First-principles data

Sr₆Pd₃Pt (space group #11)
functional: DFT (r2SCAN)
Fermi-level density of states g(EF) in the presence of SOC: 0.41 per eV per atom

LiTl₃Mn₂Cl₉ (space group #164)
functional: r2SCAN+U
Fermi-level density of states g(EF) in the presence of SOC: 0.14 per eV per atom

GdSbSe (space group #129)
functional: r2SCAN+rVV10
Fermi-level density of states g(EF) in the presence of SOC: 0.016 per eV per atom

Pt12Ga3Sb (space group P4/mmm)
functional: DFT (r2SCAN)
Fermi-level density of states g(EF) in the presence of SOC: 0.37 per eV per atom

Ca₂PdPt₂ (space group #71)
functional: DFT (r2SCAN)
Fermi-level density of states g(EF) in the presence of SOC: 0.35 per eV per atom

Cu3Ta8S24 (space group Pm)
functional: DFT (r2SCAN)
Fermi-level density of states g(EF) in the presence of SOC: 0.15 per eV per atom
E_coh (SOC): 4.97 eV atom⁻¹

MgHfNiZn (space group #216)
functional: DFT (r2SCAN)
Fermi-level density of states g(EF) in the presence of SOC: 0.53 per eV per atom
E_coh (SOC): 3.69 eV atom⁻¹

SrIr₂Sb₂ (space group #12)
functional: DFT (r2SCAN)
Fermi-level density of states g(EF) in the presence of SOC: 0.35 per eV per atom

Y7IrSe5 (space group Cmc21)
functional: r2SCAN+rVV10
Fermi-level density of states g(EF) in the presence of SOC: 0.40 per eV per atom

Ti2VIr2CuAl2 (space group P-4m2)
functional: DFT (r2SCAN)
Fermi-level density of states g(EF) in the presence of SOC: 0.23 per eV per atom
E_coh (SOC): 5.54 eV atom⁻¹

NbBeBi (space group #63)
functional: r2SCAN+rVV10
Fermi-level density of states g(EF) in the presence of SOC: 0.31 per eV per atom

Ca₈MgAu₂ (space group #12)
functional: DFT (r2SCAN)
Fermi-level density of states g(EF) in the presence of SOC: 0.73 per eV per atom

L12 ZrPt₃ (space group #221)
functional: DFT (r2SCAN)
Fermi-level density of states g(EF) in the presence of SOC: 0.10 per eV per atom
E_coh (SOC): 6.33 eV atom⁻¹

NbTe₄ (space group #130)
functional: r2SCAN+rVV10
Fermi-level density of states g(EF) in the presence of SOC: 0.15 per eV per atom

Hf₇Zr₃ (space group #71)
functional: DFT (r2SCAN)
Fermi-level density of states g(EF) in the presence of SOC: 1.06 per eV per atom
E_coh (SOC): 5.84 eV atom⁻¹

PdTe (space group Imm2)
functional: DFT (r2SCAN)
Fermi-level density of states g(EF) in the presence of SOC: 0.57 per eV per atom